| formula | symmetry | functional | result |
|---|---|---|---|
| RbAgAu2Se2 | C2/m | r2SCAN | volume of the conventional unit cell 361.2 Å³; number of atoms in the cell 12 |
| CdI2-type I2Mg | - | MS2 | unit cell volume (Z = 1) 109.7 Å³ |